Calculated properties

Tl2Ba2AgO6 (C2/m) by DFT (r2SCAN) -> reflectance at 450 nm 18 %, reflectance at 550 nm 15 %, reflectance at 633 nm 12 %, reflectance at 650 nm 11 %
SrSi7N10 (Pc), N_Si center, 2a site at x = 0.65, y = 0.38, z = 0.28, growth conditions giving the lowest defect formation energy by r2SCAN with HSE06 band edges (remark: further charges may be stable) -> formation energy (charge +1, Fermi level at VBM) 7.38 eV, formation energy (charge 0, Fermi level at VBM) 8.70 eV, formation energy (charge -1, Fermi level at VBM) 11.33 eV, formation energy (charge -2, Fermi level at VBM) 14.50 eV, formation energy (charge -3, Fermi level at VBM) 18.26 eV
calcium copper phosphide (Ca2Cu6P5) (I4/mmm), (1 0 7) slab by DFT (r2SCAN) -> vacuum work function 4.17 eV
Mg-Cu-Ag compound Mg3CuAg2 (P4/mmm) by DFT (r2SCAN) -> electric field gradient (EFG) Vzz at copper nuclei 0.16 ×10²¹ V/m², electric field gradient asymmetry η at the copper nucleus 0.00, magnitude of e²qQ/h at the Cu site 0.874 MHz, highest ν_NQR(Cu) 0.437 MHz
ordered CaHf0.5Ti0.5As2 (P2/m) by DFT (r2SCAN) -> real part of the dielectric constant at a wavelength of 633 nm 2.4, imaginary part of the dielectric function at 633 nm 9.8
zinc oxide (ZnO) (P3m1), +1.2% (0001) biaxial strain by M08-HX -> lowest photon energy hν with α ≥ 10 μm⁻¹ 5.973 eV, optical reflectivity at a wavelength of 589 nm 6.949 %, real refractive index (589 nm) 1.716, optical extinction coefficient at a wavelength of 589 nm 0.000, real refractive index (193 nm) 1.941, optical extinction coefficient at a wavelength of 193 nm 0.317 [observed: unstrained ZnO (hexagonal, P63mc): refractive index = 2.004 (293 K)]
Ru2Si3 (Pbcn), (100) surface, ending in Si over Si and Ru, from the bulk band edges by DFT (r2SCAN) -> conduction band minimum below the vacuum level 4.41 eV
Li3SbS4 (Pmn21), 121Sb Mössbauer spectrum by DFT (r2SCAN) -> isomer shift at Sb nuclei (InSb standard) 2.75 mm/s, electric quadrupole interaction parameter eQV_zz for antimony -0.34 mm/s, electric field gradient (EFG) Vzz at antimony nuclei 0.77 ×10²¹ V/m², electric field gradient asymmetry η at the antimony nucleus 0.15